Calculated properties

Task: estimate the r2SCAN meta-GGA result for oxygen-site sulfur (SO) in a-Y–O (40 at.% Y and 60 at.% O) (site-averaged) (remark: the same calculation in HSE06 failed its lab check; a learned potential made the glass).
Answer: charge-state transition level (2+/+) referenced to the VBM 1.44 eV, charge-state transition level (+/0) referenced to the VBM 0.39 eV, charge-state transition level (0/−) referenced to the VBM 3.98 eV and charge-state transition level (2+/0) referenced to the VBM 0.92 eV

Q: What does r2SCAN+rVV10 with HSE06 band edges give for nitrogen-site oxygen (ON) in C11H10Cu2I2N2S [P-1, no. 2] (Wyckoff site 2i, x = 0.13, y = 0.42, z = 0.38) (remark: further charges may be stable)?
A: The charge-state transition level (0/−) referenced to the VBM is 2.70 eV and the charge-state transition level (0/−) under the CBM is 0.08 eV.

Task: estimate the HSE06 hybrid DFT result for indium-site tin (SnIn) in calcium indium fluoride CaInF5 [C2/c, no. 15].
Answer: charge-state transition level (+/−) referenced to the VBM 5.70 eV and charge-state transition level (+/−) under the CBM 1.67 eV

Task: estimate the HSE06 hybrid DFT result for Hf vacancy in Hf3ZrO8 [P-1] (site 2i at 0.22 0.21 0.48) (remark: further charges may be stable).
Answer: charge-state transition level (2+/+) referenced to the VBM 0.19 eV, charge-state transition level (2+/+) under the CBM 5.32 eV, charge-state transition level (+/0) referenced to the VBM 0.65 eV, charge-state transition level (+/0) under the CBM 4.86 eV, charge-state transition level (0/4−) referenced to the VBM 1.99 eV and charge-state transition level (0/4−) under the CBM 3.52 eV

Q: What does HSE06 hybrid DFT give for a nitrogen vacancy defect (VN) in wurtzite-derived magnesium germanium nitride (Wyckoff position 4a (0.1, 0.14, 0.41))?
A: The charge-state transition level (0/−) referenced to the VBM is 3.32 eV and the charge-state transition level (0/−) under the CBM is 0.82 eV.

Task: estimate the r2SCAN with HSE06 band edges result for La on Sr's site in Sr2DyNbO6 [P21/c] (remark: further charges may be stable; 4f levels left out).
Answer: charge-state transition level (+/0) referenced to the VBM 4.33 eV and charge-state transition level (+/0) under the CBM 0.55 eV

Task: estimate the HSE06 hybrid DFT result for oxygen-site chlorine (ClO) in BaWTeO5F2 [P21/c, no. 14] (site multiplicity 4, Wyckoff letter e, coordinates 0.27 0.74 0.77).
Answer: charge-state transition level (+/0) referenced to the VBM 2.83 eV and charge-state transition level (+/0) under the CBM 1.70 eV

Task: estimate the r2SCAN with HSE06 band edges result for F vacancy in Ag2TiF6 [P42/mnm] (site 4f at 0.25 0.25 0).
Answer: charge-state transition level (+/0) referenced to the VBM 3.02 eV, charge-state transition level (+/0) under the CBM 1.21 eV, charge-state transition level (0/−) referenced to the VBM 3.09 eV and charge-state transition level (0/−) under the CBM 1.13 eV